r2SCAN+rVV10 predicts that orthorhombic TmAgS$_{2}$ [Pmma, No. 51] has a unit cell volume (8 atoms) of 190.8 Å³ and a volume per atom of 23.85 Å³. PBE gives monoclinic Sb$_{2}$RuFeO$_{6}$ [C2/m, No. 12] a volume of the conventional unit cell of 256.5 Å³, a number of atoms in the cell of 20 and a volume per atom of 12.83 Å³. r2SCAN gives tetragonal CsCrCoP$_{2}$ [I$\bar{4}$m2, No. 119] a volume of the unit cell (Z = 2) of 217.2 Å³. r2SCAN predicts that tetragonal LiAl$_{2}$PN$_{4}$ [I$\bar{4}$2m, No. 121] has a cell volume (Z = 2) of 157.1 Å³ and a volume per atom of 9.820 Å³. r2SCAN+D4 predicts that tetragonal Cu$_{2}$AlGaS$_{4}$ [I$\bar{4}$, No. 82] has a cell volume (16 atoms) of 292.0 Å³. MEAM (force field) gives rhombohedral NiPt [R$\bar{3}$m, No. 166] a conventional cell volume (hexagonal axes, 6 atoms) of 79.17 Å³ and a volume per atom of 13.19 Å³. PBEsol predicts that cubic LiMgPdSn [F$\bar{4}$3m, No. 216] has a volume of the unit cell of 265.5 Å³ and a number of atoms in the cell of 16. rVV10 gives rhombohedral bismuth oxyfluoride [R$\bar{3}$m, No. 166] a unit-cell volume (hexagonal axes) of 285.0 Å³, a number of atoms in the cell of 18 and a volume per atom of 15.83 Å³. rev-vdW-DF2 predicts that orthorhombic Li$_{2}$PtS$_{2}$ [Cmc2$_{1}$, No. 36] has a cell volume of 325.4 Å³, a number of formula units Z of 4 and a volume per atom of 16.27 Å³. r2SCAN predicts that trigonal Ca$_{2}$Y$_{2}$Hf$_{4}$N$_{7}$ [P$\bar{3}$m1, No. 164] has a unit cell volume (15 atoms) of 210.6 Å³. PET-MAD-S 1.6 (machine-learned potential) gives Mo [Im-3m] a cell volume (2 atoms) of 31.62 Å³ and a volume per atom of 15.81 Å³. r2SCAN+rVV10 gives hexagonal Sr$_{5}$Bi$_{3}$ [P6$_{3}$/mcm, No. 193] a unit cell volume of 606.7 Å³ and a number of formula units Z of 2. SevenNet-l3i5 (machine-learned potential) gives tetragonal MnCoPt$_{3}$Ni$_{3}$ [P$\bar{4}$m2, No. 115] a unit cell volume (8 atoms) of 104.3 Å³ and a volume per atom of 13.03 Å³. r2SCAN gives tetragonal LaMg$_{2}$PtAu [I4mm, No. 107] a unit cell volume of 220.1 Å³, a number of atoms in the cell of 10 and a volume per atom of 22.01 Å³. bond-order (force field) predicts that orthorhombic Cd$_{5}$Se$_{3}$Te$_{2}$ [Imm2, No. 44] has a volume of the conventional unit cell of 598.8 Å³, a number of formula units Z of 2 and a volume per atom of 29.94 Å³. SOGGA predicts that rhombohedral CaAu$_{4}$In$_{2}$Sn [R$\bar{3}$m, No. 166] has a unit-cell volume (hexagonal axes) of 490.3 Å³, a number of atoms in the cell of 24 and a volume per atom of 20.43 Å³. r2SCAN+rVV10 gives trigonal manganese(II) iodide [P$\bar{3}$m1, No. 164] a unit cell volume of 100.7 Å³, a number of formula units Z of 1 and a volume per atom of 33.58 Å³. PET-MAD-S 1.6 (machine-learned potential) gives orthorhombic titanium disulfide [Pbca, No. 61] a volume of the conventional unit cell (Z = 8) of 413.0 Å³ and a volume per atom of 17.21 Å³. PBE+U predicts that orthorhombic nickel orthoborate [Pnnm, No. 58] has a volume of the conventional unit cell (Z = 2) of 209.9 Å³. PBE+D3(BJ) gives SiSSe [P3m1] a conventional cell volume of 57.78 Å³ and a number of formula units Z of 1. optB86b-vdW gives NbS2Br2 [C2/m] a unit cell volume (20 atoms) of 484.2 Å³. LDA gives Ti2Se3Te [P3m1] a conventional cell volume (6 atoms) of 132.4 Å³. vdW-DF2 gives rhombohedral HfMn$_{3}$CuZn [R3m, No. 160] a cell volume V (hexagonal axes) of 254.3 Å³ and a number of formula units Z of 3. PBE predicts that tetragonal Pb$_{5}$SeTe$_{4}$ [I4/mmm, No. 139] has a volume of the conventional unit cell of 688.2 Å³ and a number of atoms in the cell of 20. BLYP predicts that trigonal AlB$_{2}$N$_{2}$P [P3m1, No. 156] has a volume of the conventional unit cell of 60.69 Å³ and a number of atoms in the cell of 6. r2SCAN+U gives orthorhombic Fe$_{2}$OCl$_{2}$ [Fddd, No. 70] a unit-cell volume (Z = 8) of 680.4 Å³. MACE-MPA-0+D3(BJ) (machine-learned potential) predicts that cubic SrMnIn$_{3}$ [Pm$\bar{3}$m, No. 221] has a unit-cell volume of 130.8 Å³ and a number of atoms in the cell of 5. HSE06 gives rhombohedral In$_{2}$Cu$_{3}$ [R$\bar{3}$m, No. 166] a unit cell volume (hexagonal axes) of 262.0 Å³ and a number of atoms in the cell of 15. MACE-MPA-0 (machine-learned potential) predicts that monoclinic Ge$_{2}$Sn$_{4}$S$_{3}$Se$_{3}$ [P2/m, No. 10] has a unit cell volume of 296.7 Å³, a number of formula units Z of 1 and a volume per atom of 24.72 Å³. PBEsol gives tetragonal YReSi [P4/nmm, No. 129] a cell volume V (6 atoms) of 111.2 Å³. rev-vdW-DF2 gives rock-salt AlP [Fm-3m] a volume of the unit cell (Z = 4) of 131.1 Å³. PET-OMAD-S (machine-learned potential) predicts that NaSn2As2 [R-3m] has a conventional cell volume (hexagonal axes) of 382.2 Å³ and a number of formula units Z of 3.